[r²SCAN+D3(BJ)] 14H-carborundum: conventional cell volume (Z = 14) = 286.5 Å³, volume per atom = 10.23 Å³
[DFT (PBEsol)] Nb₃Si₂ (P4/mbm, no. 127): conventional cell volume (Z = 2) = 156.1 Å³, volume per atom = 15.61 Å³